Calculated properties

AgAuCl$_4$ (C2/c)
functional: r2SCAN with spin–orbit coupling
remark: The undoped crystal's own electrons and holes change the coefficient by 10 μV/K or more up to 10¹⁸ per cm³ at 600 K and up to 10¹⁹ at 900 K, and the second set's often at heavier doping and lower temperature too. Those values, of which some even have their sign reversed, hang on the gap, and on giving electrons and holes the same relaxation time. r2SCAN usually makes a gap too narrow. HSE06 gives these bands a gap of 1.83 eV
intrinsic Seebeck coefficient at 600 K: -270 μV K⁻¹
intrinsic Seebeck coefficient at 900 K: -206 μV K⁻¹

rhombohedral BiFeO3 (R3c), In substituting for Fe, 1 in 8
functional: HSEsol
calculated max. energy gap near E$_F$: 3.411 eV
calculated E$_{gap}$ (HOMO-LUMO): 3.411 eV
M$_{tot}$ per cell: 5 μB
largest on-site spin moment: 4.052 μB

TlCe(CO$_3$)$_2$ (C2/c)
functional: r2SCAN+U
⟨V$_{Bader}$⟩(Tl): 29.2 Å^3
⟨V$_{Bader}$⟩(Ce): 17.8 Å^3
⟨V$_{Bader}$⟩(C): 3.2 Å^3
⟨V$_{Bader}$⟩(O): 15.6 Å^3

BaGeF$_4$ (P4/nmm)
functional: r2SCAN with spin–orbit coupling
r²SCAN energy gap with spin-orbit interaction: 4.44 eV

Zr2TiN (Immm)
functional: isotropic Eliashberg theory in r2SCAN
isotropic Eliashberg T$_c$ (r2SCAN, SOC-corrected where applicable): 0.2 K

BaCu$_2$S$_2$ (100) grown on magnesium germanium phosphide (110)
functional: r2SCAN+rVV10 with HSE06 band edges
valence-band edge of BaCu$_2$S$_2$ above that of MgGeP$_2$: 0.41 eV
conduction-band edge of BaCu$_2$S$_2$ above that of MgGeP$_2$: 0.36 eV

In$_4$Te$_3$ (Pnnm), (100) surface, outermost layer In, subsurface InTe$_3$, from the bulk band edges
functional: r2SCAN+rVV10
surface ionization energy: 5.12 eV

Ag$_2$MnCr$_2$S$_6$ (C2/m)
functional: DFT-r2SCAN
minimum Ag–S interatomic distance: 2.36 Å
minimum Mn–S interatomic distance: 2.36 Å
minimum Cr–S interatomic distance: 2.38 Å

InGa$_2$MoO$_6$ (C2/c)
functional: r2SCAN+U
compression modulus: 171 GPa

YMoSe$_3$ (P-1)
functional: r2SCAN+rVV10
net magnetic moment μ: 0.00 Bohr magnetons per atom

K$_{18}$VAs$_5$S$_{24}$ (P-4), (103) surface
functional: DFT-r2SCAN
remark: may be polar
E$_{surf}$: 0.39 J/m²

CoIrF6 (cobalt iridium fluoride) (R-3)
functional: GW (G0W0 from r2SCAN)
quasiparticle residue at the top of the valence band: 0.50
Z(CBM): 0.64

BNH (Cm)
functional: r2SCAN+rVV10
formation energy from the elements: -0.84 eV/atom

Hf4Mo (R-3m)
functional: DFT-r2SCAN
compression modulus: 126 GPa

lead in contact with aluminum phosphide (001)
functional: DFT-r2SCAN
interfacial energy σ: 0.89 J/m²

TlZrS$_2$F (P2$_1$/m)
functional: DFT-r2SCAN
cell volume per atom: 24.0 Å³ per atom